Simulation summary

C24H24N10O2Pd (P-1) was studied in r2SCAN+rVV10, where its formation energy relative to the convex hull equals 188 meV per atom, its cohesive energy (E_coh) equals 5.00 eV per atom and its density equals 1.73 g/cm^3.